Compound; Symmetry; Theory; Calculated least direct gap [eV]; Calculated band gap with spin-orbit coupling [eV]
monoclinic NaCaPS4; P21/m; DFT-HSE06; 3.66; 3.53